Calculated properties

Q: What does r²SCAN give for LuAg4 (space group I4/m)?
A: The bulk modulus B is 98 GPa.

Task: estimate the PBEsol result for YScCSe (space group P63mc, no. 186).
Answer: bulk modulus B 113 GPa